First-principles data

We ran r2SCAN meta-GGA on ScMgB2N (space group R3m) and found that its conventional cell volume (hexagonal axes, Z = 3) is 155.7 Å³. When C4F6 (space group R-3m) is calculated with rVV10, the unit cell volume (hexagonal axes, 30 atoms) is 399.3 Å³. We ran r2SCAN meta-GGA on rock-salt SnSe (space group Fm-3m) and found that its unit cell volume is 217.7 Å³ and its number of formula units Z is 4. We ran r2SCAN meta-GGA on Ti2AlC MAX phase (space group P63/mmc) and found that its unit cell volume (8 atoms) is 110.8 Å³. We ran r2SCAN meta-GGA on HfWO4 (space group P21/c) and found that its cell volume (Z = 12) is 813.6 Å³ and its volume per atom is 11.30 Å³. We ran PET-OMAD-S (machine-learned potential) on Li2La2Ti3O10 (space group I4/mmm) and found that its unit cell volume (34 atoms) is 389.0 Å³. We ran r2SCAN meta-GGA on ZnSnP2 (space group P-4m2) and found that its cell volume (4 atoms) is 90.28 Å³. When In6Te3SeS2 (space group P1) is calculated with r2SCAN+D3(BJ), the unit cell volume (12 atoms) is 351.8 Å³. When Li5AgAs2 (space group Pm) is calculated with HSE06 hybrid DFT, the volume of the unit cell is 119.8 Å³ and the number of formula units Z is 1. We ran SevenNet-0 (machine-learned potential) on InNbO4 (space group F-43m) and found that its cell volume V (Z = 4) is 735.3 Å³. When TiVI6 (space group R3) is calculated with r2SCAN meta-GGA, the unit cell volume (hexagonal axes) is 898.8 Å³ and the number of atoms in the cell is 24. We ran r2SCAN+U on LiCoF4 (space group I41md) and found that its cell volume (24 atoms) is 252.2 Å³. We ran r2SCAN meta-GGA on Zn3InGaSe6 (space group R3m) and found that its cell volume V (hexagonal axes, 33 atoms) is 792.4 Å³ and its volume per atom is 24.01 Å³. We ran AM05 on CaCuO2 (space group P4/mmm) and found that its unit cell volume (4 atoms) is 46.51 Å³. We ran HSE06 hybrid DFT on Li3TaSSe3 (space group R3m) and found that its cell volume (hexagonal axes, Z = 3) is 729.9 Å³ and its volume per atom is 30.41 Å³. We ran r2SCAN meta-GGA on Li2LuNi (space group Cmcm) and found that its unit cell volume (16 atoms) is 320.8 Å³. We ran MACE-MPA-0 (machine-learned potential) on CoNiAl12 (space group P-1) and found that its cell volume is 215.2 Å³ and its number of formula units Z is 1. When LaPd3Au2 (space group P6/mmm) is calculated with PET-OMat-S (machine-learned potential), the unit-cell volume is 119.0 Å³, the number of atoms in the cell is 6 and the volume per atom is 19.84 Å³. When Ti3SnH (space group P63/mmc) is calculated with r2SCAN meta-GGA, the conventional cell volume is 144.7 Å³ and the number of formula units Z is 2. We ran r2SCAN meta-GGA on orthorhombic BaCO3 (space group Pnma) and found that its volume of the unit cell (20 atoms) is 305.2 Å³ and its volume per atom is 15.26 Å³. We ran DFT (PBEsol) on In2Te (space group C2/m) and found that its volume of the unit cell is 353.7 Å³, its number of formula units Z is 4 and its volume per atom is 29.47 Å³. When CSi5 (space group P3m1) is calculated with GFN1-xTB (tight binding), the unit-cell volume is 109.8 Å³ and the number of formula units Z is 1. We ran DFT (PBEsol) on KScO2 (space group P63/mmc) and found that its unit cell volume is 107.2 Å³ and its number of formula units Z is 2. We ran SCAN on Sc2GeSe (space group R-3m) and found that its unit cell volume (hexagonal axes) is 249.6 Å³ and its number of atoms in the cell is 12.